Computed values

According to DFT-r2SCAN, Rh6MgGe3P (#187) has a g(EF) of 0.38 per eV per atom.

At the DFT-r2SCAN level, Au2Er7Te2 (#12) shows a g(EF) of 0.55 per eV per atom.